| compound | functional | remark | volumetric mass density of the gate dielectric [g/cm³] | ε$_{∞}$ of the gate dielectric |
|---|---|---|---|---|
| Ta$_{0.6}$La$_{0.4}$O$_{2.1}$/Si insulator-semiconductor interface | r²SCAN | a learned potential made the glass; this method failed its lab check | 6.971 | 3.985 |
| La$_{0.6}$Ta$_{0.4}$O$_{1.16}$N$_{0.5}$/4H-SiC insulator-semiconductor interface | r²SCAN | a learned potential made the glass | 6.934 | 4.732 |
| DyGaO$_{3}$/GaN insulator-semiconductor interface | r²SCAN | a learned potential made the glass | 6.877 | 3.608 |
| Ti$_{0.6}$Ta$_{0.4}$O$_{2.2}$/Si insulator-semiconductor interface | r²SCAN | a learned potential made the glass; this method failed its lab check | 5.056 | 4.392 |
| Hf$_{0.8}$B$_{0.2}$O$_{1.9}$/Si insulator-semiconductor interface | r²SCAN | a learned potential made the glass; this method failed its lab check | 7.799 | 3.772 |
| Ta$_{0.8}$Si$_{0.2}$O$_{1.46}$N$_{0.63}$/GaN insulator-semiconductor interface | r²SCAN | a learned potential made the glass | 6.571 | 4.397 |